Calculated properties

MS-PBEl run on AgPt2Te3 (space group P-3m1) (remark: doubtful: it includes the strain energy of another functional's geometry) finished: formation energy from the elements = -0.30 eV atom⁻¹
B3LYP run on O16SnZn15 (space group Cm), without spin polarization finished: formation energy from the elements = -1.60 eV atom⁻¹
revTPSS run on BiCd2Cs2Sb (space group P4mm) finished: formation energy from the elements = -0.36 eV atom⁻¹
r²SCAN run on CaNi2Sb2 (space group P4/nmm) finished: formation energy from the elements = -0.54 eV atom⁻¹
r²SCAN run on MgPdSr4 (space group C2/c) finished: formation energy from the elements = -0.20 eV atom⁻¹
AM05 run on MnNb4Ru (space group Pmmn) (remark: doubtful: it includes the strain energy of another functional's geometry) finished: formation energy from the elements = -0.12 eV atom⁻¹
r²SCAN run on Ca2O5Te (space group C2/c) finished: formation energy from the elements = -2.37 eV atom⁻¹
LDA run on Ni2AgIn2 (space group P3m1) (remark: doubtful: it includes the strain energy of another functional's geometry) finished: formation energy from the elements = -0.10 eV atom⁻¹
PBEsol run on Al5Ga (space group P-3m1) finished: formation energy from the elements = 0.00 eV atom⁻¹
PBEsol run on GaInS2Te2Zn (space group P1) finished: formation energy from the elements = -0.49 eV atom⁻¹
TM run on Hf4ZrRh (space group P4/mmm) finished: formation energy from the elements = -0.28 eV atom⁻¹
r²SCAN run on Se2SnV (space group P6_3/mmc) finished: formation energy from the elements = -0.63 eV atom⁻¹
r²SCAN+rVV10 run on Ba6BrI3Si2 (space group C2/m) finished: formation energy from the elements = -1.36 eV atom⁻¹
r²SCAN+U+rVV10 run on SrMnCl6 (space group C2/c) finished: formation energy from the elements = -1.69 eV atom⁻¹
r²SCAN+rVV10 run on As2Au5Ti2 (space group P-1) finished: formation energy from the elements = -0.42 eV atom⁻¹
RPA@r²SCAN run on O2PtRb2 (space group Immm) finished: formation energy from the elements = -1.17 eV atom⁻¹
r²SCAN run on BaN3Re (space group C2/c) finished: formation energy from the elements = -0.68 eV atom⁻¹
r²SCAN+U+rVV10 run on CrNbO5 (space group P4/nmm) finished: formation energy from the elements = -2.27 eV atom⁻¹
LDA run on O8PtS2 (space group C2/m) finished: formation energy from the elements = -1.30 eV atom⁻¹
PBEsol run on GaInMo2O8 (space group Imm2) finished: formation energy from the elements = -1.81 eV atom⁻¹
PET-MAD-S 1.6 (machine-learned potential) run on CdZn4S3Se2 (space group I-4m2) finished: formation energy from the elements = -0.92 eV atom⁻¹
r²SCAN run on HfTi2Ga2 (space group P4/mbm) finished: formation energy from the elements = -0.48 eV atom⁻¹
r²SCAN run on Ta3Nb3Pt2 (space group R32), 1 + 1 superlattice finished: formation energy from the elements = -0.46 eV atom⁻¹
r²SCAN run on CsZnH3 (space group P21/c) finished: formation energy from the elements = -0.24 eV atom⁻¹